Computed values

Q: What does r²SCAN+rVV10 give for KPbTaSe4 (space group P21/m)?
A: The E_above_hull is 25 meV atom⁻¹, the cohesion energy is 4.26 eV per atom, the ρ is 5.72 g/cm^3 and the energy of formation including the spin-orbit interaction is -0.916 eV per atom.

Q: What does r2SCAN meta-GGA give for IrRh2V3 (space group #46)?
A: The calculated SOC-corrected band gap is 0.00 eV.

Task: estimate the r²SCAN+U result for V2Sc2O7 (space group #227).
Answer: Curie temperature (Tc) 52 K, TMF 76 K, Curie–Weiss θ 76 K, bandwidth of the spin-wave dispersion 52 meV, spin-wave stiffness 86 meV Å² and exchange stiffness A 0.60 pJ/m

Q: What does r²SCAN+rVV10 give for ThPbI6 (space group #163)?
A: The average on-site harmonic force constant for lead is 50 N/m, the average on-site harmonic force constant for thorium is 152 N/m and the average on-site harmonic force constant for iodine is 46 N/m.

Task: estimate the DFT-LDA result for IrAgBa2S4 (space group #38) (superlattice with 2/2 periodicity).
Answer: density of states N(E) averaged over approximately EF ± 0.4 eV 0.500 states/eV per atom

Q: What does HISS give for antifluorite Na2Te (structure relaxed with r2SCAN+rVV10)?
A: The calculated Eg^dir is 3.26 eV.

Task: estimate the r²SCAN+U result for Ba4LaPu3O12 (space group C2/m).
Answer: average volume per atom 17.3 Å³/atom

Task: estimate the r2SCAN meta-GGA result for Sr2LaRh4Sb3 (space group P-4m2).
Answer: net magnetic moment μ 0.05 μ_B/atom

Task: estimate the SevenNet-l3i5 (machine-learned potential) result for Si substituting for Ti in rock-salt TiN (space group Fm-3m) (1 in 27).
Answer: substitution energy E_sub 3.48 eV

Q: What does r2SCAN meta-GGA give for AcNa4O4 (space group #12)?
A: The net spin magnetic moment including spin–orbit interaction is 0.80 μB per formula unit.

Q: What does r²SCAN+rVV10 give for RbSb2Po4 (space group #2)?
A: The calculated Eg^dir is 0.54 eV and the calculated SOC-corrected band gap is 0.25 eV.

Q: What does r2SCAN meta-GGA give for In2Zn2Mg2Sr (space group #166)?
A: The zz component of the In electric-field-gradient tensor in its principal axis system is 1.26 ×10²¹ V/m², the quadrupole asymmetry parameter for indium is 0.00, the In quadrupolar coupling constant CQ (absolute value) is 23.5 MHz and the highest In NQR frequency is 3.92 MHz.

Q: What does r2SCAN meta-GGA give for ReCeCaH6 (space group #216)?
A: The single-crystal elastic constant C11 is 153 GPa, the single-crystal elastic constant C12 is 33.4 GPa and the single-crystal elastic constant C44 is 33.7 GPa.

Task: estimate the r²SCAN+rVV10 result for the interface between Pd(111) and bixbyite-structured Sc2O3(110) (remark: this method failed a lab check: a work of adhesion's change between two substrates).
Answer: work of separation (WoS) 1.39 J/m2, work of adhesion (capped at twice the metal surface energy) 1.39 J/m2 and wetting angle θ 105 °

Q: What does r2SCAN meta-GGA give for La2Pt3AgAl4 (space group P-4m2)?
A: The single-crystal elastic constant C11 is 156 GPa, the single-crystal elastic constant C12 is 80.5 GPa, the single-crystal elastic constant C13 is 105 GPa, the single-crystal elastic constant C33 is 147 GPa, the single-crystal elastic constant C44 is 39.1 GPa and the single-crystal elastic constant C66 is 9.4 GPa.

Q: What does HSE06 hybrid DFT give for the (103) surface of HfZrO4 (space group I41md) (ending in 2 O over HfZr (out of Hf3Zr), 2 O, 2 O and 2 O, from the bulk band edges)?
A: The E_vac − E_CBM is 3.09 eV.

Task: estimate the r²SCAN with HSE06 band edges result for Co replacing Sc (CoSc) in ScY5N6 (space group #12) (remark: further charges may be stable).
Answer: zero-phonon energy for hole capture at a centre of charge -1 0.63 eV, lattice relaxation energy for hole capture by the -1 charge state 0.49 eV, mean phonon energy ħω for hole capture at q = -1 38 meV, HR factor S, lower limit (h⁺ capture, charge state -1) 13.0 and classical hole capture barrier (q = -1) 0.01 eV

Task: estimate the r²SCAN+U result for Co3MgO6 (space group #5).
Answer: single-crystal elastic constant C11 342 GPa, single-crystal elastic constant C12 99.1 GPa, single-crystal elastic constant C13 54.4 GPa, single-crystal elastic constant C22 362 GPa, single-crystal elastic constant C23 59.0 GPa and single-crystal elastic constant C33 173 GPa

Q: What does an optimally tuned hybrid with spin-orbit coupling give for CdMg2Se3 (space group #9)?
A: The calculated band gap is 3.60 eV.

Q: What does r2SCAN meta-GGA give for zircon-type VTbO4?
A: The ρ is 5.65 g/cm^3 and the energy above the lowest-energy combination of other phases is -211 meV atom⁻¹.

Q: What does r2SCAN meta-GGA give for Ga2InAg2 (space group #12)?
A: The hyperbolic bandwidth is 0.00 eV and the interband ε2 averaged over 800–2500 nm is 41.

Q: What does r2SCAN meta-GGA give for FeSc3O (space group #221) (-1% (111) biaxial strain)?
A: The net magnetic moment μ is 0.23 μ_B/atom.

Q: What does r2SCAN meta-GGA give for SnZr6Sb (space group #38)?
A: The unscreened plasma frequency is 2.81 eV, the √⟨v_F²⟩ is 3.12 ×10⁵ m/s, the interconnect figure of merit ρλ is 20.9 ×10⁻¹⁶ Ω m², the minimum unscreened plasma frequency is 2.36 eV, the maximum plasma frequency is 3.08 eV and the electrical resistivity times electron mean free path (ρ·λ) for transport along the best axis is 18.5 ×10⁻¹⁶ Ω m².

Q: What does r2SCAN meta-GGA give for NbO2F (space group #9) (remark: signs depend on the cell's orientation)?
A: The electro-optic coefficient r11 is -62.2 pm/V, the electro-optic coefficient r33 is -33.0 pm/V, the electro-optic coefficient r51 is -26.3 pm/V, the electro-optic coefficient r21 is -23.1 pm/V, the electro-optic coefficient r23 is -16.9 pm/V and the electro-optic coefficient r53 is -15.9 pm/V.

Q: What does r2SCAN meta-GGA give for NiYB4 (space group #139)?
A: The plasma energy ħω_p is 2.8 eV, the r.m.s. band velocity at the Fermi level is 0.33 ×10⁶ m/s, the electron–phonon coupling-weighted log-average phonon energy ħω_log is 41 meV, the λ-weighted rms phonon frequency √⟨ω²⟩ is 58 meV, the EPC constant λ × second moment of the phonon energy ⟨ω²⟩ is 900 meV² and the energy below which phonons contribute 50% of the EPC constant λ is 46 meV.

Q: What does DFT (PBEsol) give for ZnTi5B3N2 (space group #63)?
A: The ρ is 5.39 g/cm^3, the energy above the lowest-energy combination of other phases is 59 meV atom⁻¹ and the total DOS at the Fermi energy is 0.33 per eV per atom.

Q: What does r²SCAN+rVV10 give for monolayer HfS2 on Os(0001)?
A: The unrelaxed work of separation W_sep is 1.36 J/m2, the interfacial spacing is 2.28 Å, the work function Φ of the contact is 5.46 eV and the change in E_vac after adding the 2D layer is -0.333 eV.

Task: estimate the GFN1-xTB (tight binding) result for ordered GaP0.8As0.2 (space group #44) (remark: without LO-TO splitting).
Answer: highest phonon wavenumber at q = 0 (without LO–TO splitting) 338 cm⁻¹

Q: What does r2SCAN meta-GGA give for ferroelectric orthorhombic HfO2 (at T = 600 K)?
A: The heat-carrier mean free path (median) is 17 nm, the median velocity of the phonons responsible for heat conduction is 2.9 km s⁻¹ and the median lifetime of the phonons responsible for heat conduction is 5.2 ps.

Task: estimate the r2SCAN meta-GGA result for GaBaF5 (space group #15).
Answer: occupation n_5p per Ba atom 5.9, centroid of the occupied Ba 5p PDOS (E_VBM = 0) -8.40 eV, occupation n_4s per Ga atom 0.4, centroid of the occupied Ga 4s PDOS (E_VBM = 0) -4.67 eV, occupation n_4p per Ga atom 0.6 and centroid of the occupied Ga 4p PDOS (E_VBM = 0) -2.68 eV

Task: estimate the r²SCAN+rVV10 result for CaYAgSe3 (space group P21/m).
Answer: valence-band separation Ev1 − Ev2 0.26 eV

Q: What does r²SCAN+D4 give for Na3Ba2CaP2Bi (space group Amm2)?
A: The minimum optical phonon frequency ω_min at the Γ point (imaginary modes negative) is 60.42 cm⁻¹.